First-principles data

Task: estimate the r2SCAN+rVV10 result for monoclinic Bi₂SbS₄I (C2/m, monoclinic).
Answer: theoretical band gap 0.47 eV

Task: estimate the HSE06 hybrid DFT result for monoclinic Nb₂PdS₆ (C2/m, monoclinic).
Answer: theoretical band gap 0.00 eV

Task: estimate the r2SCAN+D3(BJ) result for rhombohedral In₄Al₃PAs₆ (R3m, rhombohedral).
Answer: theoretical band gap 1.00 eV

Task: estimate the HSE06 hybrid DFT result for monoclinic Cs₃TbTm₂Te₆ (C2/m, monoclinic) (remark: 4f levels left out).
Answer: theoretical band gap 1.90 eV

Q: What does HSE06 hybrid DFT give for tetragonal ZrMn₂ (I4/mmm, tetragonal) (in the unit cell of VMn₂)?
A: The theoretical band gap is 0.00 eV.

Q: What does HSE06 hybrid DFT give for rhombohedral KTmS₂ (R3̄m, rhombohedral) (remark: 4f levels left out)?
A: The theoretical band gap is 3.32 eV.

Task: estimate the vdW-DF-cx result for tetragonal Mg₆ZnO₇ (I4/mmm, tetragonal) ((110) plane strained biaxially by +1.6%).
Answer: theoretical band gap 2.87 eV

Q: What does HSE06 hybrid DFT give for orthorhombic Na₂LiRhH₄ (Cmcm, orthorhombic)?
A: The theoretical band gap is 1.45 eV.

Task: estimate the r2SCAN meta-GGA result for K2Am2Ti3O10 (Fmm2).
Answer: theoretical band gap 0.26 eV

Q: What does DFT (PBEsol) give for orthorhombic KCuSe (Cmcm, orthorhombic) (in the unit cell of KCuS)?
A: The theoretical band gap is 1.43 eV.

Task: estimate the SCAN0 result for orthorhombic Mg₂HfO₄ (Imma, orthorhombic).
Answer: theoretical band gap 6.99 eV

Q: What does HSE06 hybrid DFT give for Sr2CoHfO6 (P4/mmm)?
A: The theoretical band gap is 0.00 eV.